Sc2PtGe (space group P21/m) | r2SCAN, harmonic | vibrational entropy at 298 K by r2SCAN: 139.2 J/(mol K) | highest phonon at Γ without the LO shift by r2SCAN: 277 cm⁻¹ | most imaginary phonon (negative, or 0 if there is none) by r2SCAN: 0 cm⁻¹ | lowest optical phonon at Γ (negative if imaginary) by r2SCAN: 64 cm⁻¹ | mean phonon frequency by r2SCAN: 160 cm⁻¹ | zero-point energy by r2SCAN: 29.7 meV per atom
orthorhombic intermetallic Y6GaAl5 (space group Cmmm) | r2SCAN meta-GGA | energy above hull: 59 meV/atom | cohesive energy: 4.26 eV/atom | states at Fermi level: 0.33 per eV per atom | unenhanced Sommerfeld coefficient: 9.5 mJ/(mol K²) | density: 4.39 g/cm³
tetragonal nickel monogermanide (NiGe) (space group P4/nmm) | PBEsol+DMFT | electronic heat capacity coefficient γ: 1.672 mJ/(mol K²)
trigonal intermetallic RhCo3Pt2 (space group P-3m1), (10-10) facet, 4.6 Å thick film | PBEsol+DMFT | electronic heat capacity coefficient γ: 167.94 mJ/(mol K²)
tetragonal intermetallic Ti4Mn (space group I4/m) | r2SCAN meta-GGA | energy above hull: 13 meV/atom | cohesive energy: 4.43 eV/atom | states at Fermi level: 1.07 per eV per atom | unenhanced Sommerfeld coefficient: 12.60 mJ/(mol K²) | density: 5.25 g/cm³
trigonal PtAgAsO6 (space group P-31c) | r2SCAN meta-GGA | energy above hull: 60 meV/atom | cohesive energy: 3.87 eV/atom | states at Fermi level: 0.28 per eV per atom | unenhanced Sommerfeld coefficient: 5.85 mJ/(mol K²) | density: 7.75 g/cm³ | formation energy with spin-orbit coupling: -0.717 eV/atom
tetragonal intermetallic Ta4CoIr5Al6 (space group I-42m) | PBEsol+DMFT | electronic heat capacity coefficient γ: 38.11 mJ/(mol K²)
YPaS4 (space group C2/m) | r2SCAN+rVV10 | vibrational entropy (50 K): 23.4 J/(mol K) | vibrational entropy (100 K): 62.4 J/(mol K) | vibrational entropy (200 K): 135.0 J/(mol K) | vibrational entropy (298 K): 187.2 J/(mol K) | vibrational entropy (600 K): 286.8 J/(mol K) | vibrational entropy (1000 K): 362.4 J/(mol K)
skutterudite Pt4LaGe12 | r2SCAN meta-GGA | energy above hull: 10 meV/atom | cohesive energy: 4.72 eV/atom | states at Fermi level: 0.59 per eV per atom | unenhanced Sommerfeld coefficient: 23.6 mJ/(mol K²) | density: 9.16 g/cm³ | formation energy with spin-orbit coupling: -0.411 eV/atom [experiment: Sommerfeld coefficient 76 mJ/(mol K²) (filled skutterudite, specific heat)]
monoclinic SnBa4TeI2 (space group P2/m) | r2SCAN+rVV10 | energy above hull: 13 meV/atom | cohesive energy: 3.83 eV/atom | states at Fermi level: 0.13 per eV per atom | unenhanced Sommerfeld coefficient: 2.40 mJ/(mol K²) | density: 4.82 g/cm³ | formation energy with spin-orbit coupling: -1.600 eV/atom
Ti3PdPt2In2Al (space group Amm2) | r2SCAN meta-GGA | energy above hull: 30 meV/atom | cohesive energy: 4.95 eV/atom | states at Fermi level: 0.20 per eV per atom | unenhanced Sommerfeld coefficient: 4.32 mJ/(mol K²) | density: 9.82 g/cm³ | formation energy with spin-orbit coupling: -0.732 eV/atom
tetragonal MoTa2C2Si (space group I4mm) | PBEsol+DMFT | electronic heat capacity coefficient γ: 7.182 mJ/(mol K²)